| crystal | case | functional | (-2/-3) CTL above the VBM [eV] | (-2/-3) CTL below the CBM [eV] |
|---|---|---|---|---|
| t-LaNbO₄ | interstitial La | HSE | 5.54 | 0.24 |